DFT results

## tetragonal Li2SrOs2O7 (I4/mmm, tetragonal), 189Os nuclear gamma resonance (NGR) spectrum
r²SCAN results
Os Mössbauer isomer shift with respect to the ¹⁸⁹Ir source: 0.09 mm/s

## trigonal PbCoOsO6 (P312, trigonal), 189Os nuclear gamma resonance (NGR) spectrum
r²SCAN results
Os Mössbauer isomer shift with respect to the ¹⁸⁹Ir source: -1.45 mm/s

## MnOsSb2O6 (P21/c), 189Os Mössbauer spectrum
r²SCAN results
Os Mössbauer isomer shift with respect to the ¹⁸⁹Ir source: 1.11 mm/s

## trigonal BaCaOsO6 (P312, trigonal), 189Os nuclear gamma resonance (NGR) spectrum
r²SCAN results
Os Mössbauer isomer shift with respect to the ¹⁸⁹Ir source: -2.80 mm/s